DFT results

Ga2In3Sr [Immm]
functional: r2SCAN
reflectance dip wavelength: 710 nm
reflectance R(λ_dip): 63 %

PrNi2Si2 [I4/mmm]
functional: r2SCAN
reflectance dip wavelength: 550 nm
reflectance R(λ_dip): 33 %

PtPdLaCa [F-43m]
functional: r2SCAN
reflectance dip wavelength: 450 nm
reflectance R(λ_dip): 40 %

Mg2Pd3In2 [R-3m]
functional: r2SCAN
reflectance dip wavelength: 390 nm
reflectance R(λ_dip): 34 %

In6Mg5 [P-1]
functional: r2SCAN
reflectance dip wavelength: 630 nm
reflectance R(λ_dip): 71 %

CuRh2Sr3 [R-3c]
functional: r2SCAN
reflectance dip wavelength: 410 nm
reflectance R(λ_dip): 40 %

ZrTa4Mo5 [P4/mmm]
functional: r2SCAN
reflectance dip wavelength: 480 nm
reflectance R(λ_dip): 48 %

AuMgCa [I4/mmm]
functional: r2SCAN
reflectance dip wavelength: 700 nm
reflectance R(λ_dip): 74 %

AlCu2Ac [R-3m]
functional: r2SCAN
reflectance dip wavelength: 440 nm
reflectance R(λ_dip): 39 %

Ga2Zn15Sc2 [R-3m]
functional: r2SCAN
reflectance dip wavelength: 660 nm
reflectance R(λ_dip): 59 %

MgY6Te8 [Fm-3m]
functional: r2SCAN+rVV10
reflectance dip wavelength: 620 nm
reflectance R(λ_dip): 9 %

Al8Pd2Sr [C2/m]
functional: r2SCAN
reflectance dip wavelength: 540 nm
reflectance R(λ_dip): 56 %

TlPtLa [P-62m]
functional: r2SCAN
reflectance dip wavelength: 430 nm
reflectance R(λ_dip): 41 %

CuRhNb2 [P4/mmm]
functional: r2SCAN
reflectance dip wavelength: 440 nm
reflectance R(λ_dip): 51 %

Ba5Zn4In [P4/mmm]
functional: r2SCAN
reflectance dip wavelength: 690 nm
reflectance R(λ_dip): 55 %

Zn2Ni2Sr [I4/mmm]
functional: r2SCAN
reflectance dip wavelength: 400 nm
reflectance R(λ_dip): 58 %

AuSr2Si [P21/m]
functional: r2SCAN
reflectance dip wavelength: 460 nm
reflectance R(λ_dip): 33 %

Pt3Rh3Hf2 [Pmmm]
functional: r2SCAN
reflectance dip wavelength: 560 nm
reflectance R(λ_dip): 46 %

IrMoTaHf [F-43m]
functional: r2SCAN
reflectance dip wavelength: 550 nm
reflectance R(λ_dip): 52 %

Mg3Sb [I4/mmm]
functional: r2SCAN
reflectance dip wavelength: 440 nm
reflectance R(λ_dip): 58 %

Ru2Mg2Ge [P4/mbm]
functional: r2SCAN
reflectance dip wavelength: 460 nm
reflectance R(λ_dip): 39 %

Ga2Ba3Si4 [C2/m]
functional: r2SCAN
reflectance dip wavelength: 630 nm
reflectance R(λ_dip): 30 %

Sr2ZnSbO6 [I4/m]
functional: r2SCAN
reflectance dip wavelength: 540 nm
reflectance R(λ_dip): 2 %

IrScGe [P-62m]
functional: r2SCAN
reflectance dip wavelength: 510 nm
reflectance R(λ_dip): 39 %